Computed values

r²SCAN+U+rVV10 gives MnCaKCl₅ (space group C2/c) an E_hull of 55 meV/atom and a crystal density of 2.23 g/cm3.

r²SCAN+U gives Na2TlMnF8 (space group C2/m) an E_hull of 29 meV/atom, a crystal density of 4.55 g/cm3 and an E_form (SOC) of -2.615 eV per atom.

r²SCAN+rVV10 predicts that C₁₄H₁₄IN₃ (space group P1̄) has an E_hull of 179 meV/atom, an E_coh of 4.94 eV per atom, a crystal density of 1.83 g/cm3 and an E_form (SOC) of -0.045 eV per atom.

r2SCAN gives Al₃Ba₃N₅ (space group P1̄) an E_hull of 42 meV/atom, an E_coh of 4.89 eV per atom and a crystal density of 5.24 g/cm3.